Computed values

Q: What does r²SCAN give for the barium holmium oxide BaHo$_2$O$_4$ (space group Pnma, no. 62)?
A: The elastic stiffness C44 is 65.7 GPa, the elastic stiffness C55 is 64.4 GPa and the elastic stiffness C66 is 59.8 GPa.

Q: What does PBEsol+DMFT give for Nb$_2$Ta$_2$CN$_3$ (space group P3m1, no. 156)?
A: The largest lasting magnetic moment of any d shell in the paramagnetic regime is 0.122 μ_B, the max. instantaneous d moment is 1.643 μ_B and the mass enhancement factor is 1.067.

Task: estimate the r²SCAN result for V2GaGe2 (space group Cmce).
Answer: heat of formation -0.24 eV per atom

Task: estimate the r2SCAN+U result for Ba$_2$CaYCo$_8$O$_{14}$ (space group P1, no. 1).
Answer: elastic stiffness C45 0.9 GPa, elastic stiffness C46 -3.7 GPa and elastic stiffness C56 1.4 GPa

Task: estimate the r²SCAN result for intermetallic BaAu$_8$Zn$_4$ (space group I4/mmm, no. 139).
Answer: D(E$_F$) 0.28 per eV per atom

Task: estimate the r²SCAN result for CrSi2 (space group I4/mmm).
Answer: resistivity–mean free path product along the worst axis 138 ×10⁻¹⁶ Ω m²

Q: What does r2SCAN+rVV10 with HSE06 band edges give for F-43m LiZnN(110) on P21/c TaON(100)?
A: The valence band offset of the film with respect to the substrate is 1.67 eV and the conduction band offset of the film with respect to the substrate is 0.489 eV.

Task: estimate the Boltzmann equation in PBEsol result for the gallium aluminum antimonide GaAlSb$_2$ (space group R3m, no. 160) (temperature: 300).
Answer: average lattice thermal conductivity at 300 K from the Boltzmann transport equation (PBEsol) 31.30 W/m-K, lattice thermal conductivity along the least conductive direction at 300 K (BTE, PBEsol) 29.62 W/m-K, ratio of highest to lowest directional lattice thermal conductivity at 300 K from the Boltzmann transport equation with PBEsol 1.09, PBEsol-BTE average phonon linewidth normalized by frequency at 300 K 0.47 % and interband tunnelling share of κ$_{lat}$ at 300 K (Boltzmann equation, PBEsol functional) 0.16 %

Task: estimate the r2SCAN+rVV10 result for indium monoselenide (0001) (P6$_3$/mmc) grown on molybdenum ditelluride (0001) (P6$_3$/mmc).
Answer: work per unit area to separate the interface into two free surfaces 0.243 J m⁻², shortest interatomic distance across the interface 3.71 Å and interface dipole potential 0.100 eV

Task: estimate the r²SCAN result for YPd3O6 (space group Cmmm).
Answer: elastic stiffness C44 38.1 GPa, elastic stiffness C55 52.4 GPa and elastic stiffness C66 86.1 GPa

Q: What does PBEsol+DMFT give for cobalt digermanide (space group I4/mcm, no. 140)?
A: The largest lasting magnetic moment of any d shell in the paramagnetic regime is 0.097 μ_B, the max. instantaneous d moment is 1.378 μ_B and the mass enhancement factor is 1.248.

Q: What does r²SCAN give for Y6Ru5Ag (space group Immm)?
A: The V$_{zz}$ at the Ag nucleus is 2.82 ×10²¹ V/m² and the η$_Q$(Ag) is 0.07.

Q: What does r²SCAN give for Mg3Cu2AgIn3 (space group P-62m)?
A: The orbital-resolved DOS at E$_F$ for Cu 3d (eV⁻¹ per Cu atom) is 0.082, the orbital-resolved DOS at E$_F$ for Ag 4d (eV⁻¹ per Ag atom) is 0.030, the orbital-resolved DOS at E$_F$ for In 5s (eV⁻¹ per In atom) is 0.11 and the orbital-resolved DOS at E$_F$ for In 5p (eV⁻¹ per In atom) is 0.43.

Task: estimate the HSE result for Cl substituting for O in Sr2MnGe2OS6 (space group P-421m) (1 in 4) (remark: not the ground state).
Answer: energy of substitution 3.81 eV

Q: What does r²SCAN give for a largely disordered Ni$_3$Lu/amorphous alumina stack, interfacial oxygen 7 nm⁻² (remark: a learned potential made the glass; this method failed its lab check)?
A: The effective metal work function is 4.203 eV.

Q: What does r²SCAN give for the cerium indium sulfide Ce$_2$InS$_5$ (space group Pbam, no. 55)?
A: The heat of formation is -1.75 eV per atom.